We ran rev-vdW-DF2 on SnCd2SeTe2 [P3m1] and found that its unit cell volume (Z = 1) is 165.9 Å³ and its volume per atom is 27.65 Å³. When Cu2Sb [P4/nmm] is calculated with PBEsol, the unit cell volume is 94.56 Å³ and the number of atoms in the cell is 6. We ran r2SCAN on ZrSn3O8 [P-421m] and found that its cell volume V (Z = 4) is 589.9 Å³. We ran MACE-MPA-0+D3(BJ) (machine-learned potential) on Mo4S4SeTe3 [P3m1] and found that its conventional cell volume is 241.9 Å³, its number of atoms in the cell is 12 and its volume per atom is 20.16 Å³. When chalcopyrite AgAlTe2 is calculated with LDA, the unit cell volume (Z = 4) is 466.2 Å³. We ran HSE06 on Nb6CoRh [Pm-3] and found that its cell volume V (8 atoms) is 130.6 Å³. We ran r2SCAN on Zn2TeSe [I-42d] and found that its unit-cell volume is 408.3 Å³ and its number of formula units Z is 4. When Rh [Fm-3m] is calculated with LDA, the unit-cell volume (4 atoms) is 52.90 Å³ and the volume per atom is 13.23 Å³. We ran r2SCAN+U on PbNpF6 [Fm-3m] and found that its conventional cell volume is 791.0 Å³ and its number of atoms in the cell is 32. We ran r2SCAN on CuPdTe3 [P-3m1] and found that its cell volume is 254.4 Å³, its number of atoms in the cell is 10 and its volume per atom is 25.44 Å³. When TlGeVO5 [C2/c] is calculated with PBE+U, the cell volume (32 atoms) is 417.3 Å³. We ran r2SCAN on LiNiH3 [Pm-3m] and found that its unit cell volume (Z = 1) is 33.30 Å³. When CuCrS2 [R3m] is calculated with PET-OMat-S (machine-learned potential), the unit-cell volume (hexagonal axes, Z = 3) is 197.4 Å³. We ran PBEsol on WP [Fm-3m] and found that its cell volume is 119.1 Å³ and its number of formula units Z is 4. When K2LiScP2 [P-4m2] is calculated with r2SCANh, the cell volume is 147.5 Å³, the number of atoms in the cell is 6 and the volume per atom is 24.59 Å³. When Bi2Ge3O9 [P63/m] is calculated with RPBE, the unit-cell volume (Z = 2) is 479.6 Å³.